First-principles data

Q: What does optB88-vdW give for 2H-TaTe2 (#194)?
A: The cell volume is 167.9 Å³ and the number of atoms in the cell is 6.